{"formula": "Ba3Zn2Bi2Sb2", "sg": "C2/m", "xc": "r²SCAN+rVV10", "compression modulus [GPa]": 35}
{"formula": "Ba2SnTe3", "sg": "P-3m1", "xc": "HSE06", "computed energy gap [eV]": 1.91}
{"formula": "Y₅CuGa₄(1 0 1) slab", "sg": "P4/mmm, tetragonal", "case": "slab thickness = 6.8 Å", "xc": "r²SCAN+SOC", "average DOS within approximately ±0.2 eV of the Fermi level [states/eV per atom]": 0.680}
{"formula": "Y₃CuSiS₇", "sg": "P6₃, hexagonal", "xc": "r²SCAN", "electric field gradient Vzz at Y [×10²¹ V/m²]": -5.34, "Y-site field-gradient asymmetry parameter": 0.75, "electric field gradient Vzz at Cu [×10²¹ V/m²]": 9.13, "Cu-site field-gradient asymmetry parameter": 0.00, "modulus of the copper nuclear quadrupole coupling e²Qq/h [MHz]": 48.6, "position of the highest-frequency peak in the copper NQR spectrum [MHz]": 24.3}